Calculated properties

DFT-PBEsol gives substitutional Cu on the Co site in RbCoCl3 [P63/mmc, No. 194] (1 in 6) a lattice parameter a of 6.924 Å, a c-axis length of 5.754 Å, an average distance from the dopant site to its 6 nearest neighbors of 2.426 Å and a ΔV_atom/V_atom of 0.192 %.

SevenNet-0 (machine-learned potential) predicts that Rb2SO2F4 [I4/mmm] has a K0 of 16 GPa.